First-principles data

Within PET-MAD-S 1.6 (machine-learned potential), Nb$_4$CP$_3$ in Pmmm is found to have a volume of the unit cell of 121.2 Å³ and a number of formula units Z of 1.
Al$_2$Nb$_3$Ti$_3$C$_4$ in P3m1 was studied in PET-OMAD-S (machine-learned potential), where its conventional cell volume (12 atoms) equals 153.2 Å³.
IrW$_7$ in C2/m was studied in SevenNet-0 (machine-learned potential), where its volume of the unit cell equals 256.3 Å³, its number of atoms in the cell equals 16 and its volume per atom equals 16.02 Å³.
Os$_2$Mg$_2$P in P4/mbm was studied in r²SCAN, where its conventional cell volume equals 160.6 Å³, its number of atoms in the cell equals 10 and its volume per atom equals 16.06 Å³.
Nb2Cr3N5 in P-6m2 was studied in r²SCAN, where its volume of the unit cell equals 92.48 Å³, its number of atoms in the cell equals 10 and its volume per atom equals 9.248 Å³.
ZrMoCN in R3m was studied in r²SCAN, where its volume of the unit cell (hexagonal axes) equals 136.1 Å³ and its number of atoms in the cell equals 12.
Ni$_2$CuO$_4$ in Fd$\bar{3}$m was studied in PET-OMat-S (machine-learned potential), where its unit-cell volume (56 atoms) equals 567.1 Å³.
Hf2Si in I4/mcm was studied in GGA-PBEsol, where its unit cell volume equals 218.0 Å³ and its number of formula units Z equals 4.
Within r2SCAN+rVV10, AuZn$_2$SbO$_6$ in P2/m is found to have a cell volume of 118.3 Å³ and a number of formula units Z of 1.
BiMoBr in P$\bar{6}$m2 was studied in PBE+D3(BJ), where its unit cell volume equals 137.8 Å³ and its number of formula units Z equals 2.
Within GGA-PBE, K4HgP2 in R-3m is found to have a cell volume (hexagonal axes, 21 atoms) of 768.8 Å³.
Within GGA-PBEsol, NbTiSc$_2$CN$_3$ in P6$_3$mc is found to have a conventional cell volume of 169.0 Å³, a number of atoms in the cell of 16 and a volume per atom of 10.56 Å³.